Simulation summary

| Crystal | Symmetry | Functional | Remark | Result | observed |
|---|---|---|---|---|---|
| Cu2AlBSe4 | I-4 | r²SCAN+rVV10 | - | calculated density 5.26 g/cm³; signed distance to the hull of all other phases (positive above) 31 meV atom⁻¹; atomisation energy per atom 4.09 eV/atom | - |
| orthorhombic nickel iron oxide (NiFe2O4) | #51 | r²SCAN+U | - | calculated density 5.30 g/cm³; signed distance to the hull of all other phases (positive above) 17 meV atom⁻¹ | NiFe2O4 (spinel, Fd-3m): density 5.38 g/cm³ (X-ray density) |
| orthorhombic Cd1 Pb1 Se4 Si1 | #43 | r²SCAN+rVV10 | - | calculated density 5.86 g/cm³; signed distance to the hull of all other phases (positive above) 8 meV atom⁻¹; atomisation energy per atom 3.49 eV/atom | - |
| orthorhombic titanium vanadium antimonide (Ti3V3Sb2) | #25 | r2SCAN | - | calculated density 6.78 g/cm³ | - |
| a-WCuAl (atomic ratio W:Cu:Al = 59:29:12) | - | r2SCAN | a learned potential made the glass; some cells are partly ordered | mass density (ρ) 14.5 g/cm³ | - |
| tetragonal magnesium beryllium lead arsenide (MgBePb2As4) | #82 | r²SCAN+rVV10 | - | calculated density 6.01 g/cm³; signed distance to the hull of all other phases (positive above) 144 meV atom⁻¹; atomisation energy per atom 3.17 eV/atom | - |
| cubic intermetallic Mn2WGa | #225 | r²SCAN+rVV10 | - | calculated density 10.75 g/cm³; atomisation energy per atom 4.58 eV/atom; electronic density of states at the Fermi level N(E_F) 0.395 per eV per atom | - |
| NbFeGe | Pnma | r2SCAN | - | calculated density 8.31 g/cm³; signed distance to the hull of all other phases (positive above) 10 meV atom⁻¹; atomisation energy per atom 5.35 eV/atom; electronic density of states at the Fermi level N(E_F) 0.47 per eV per atom | - |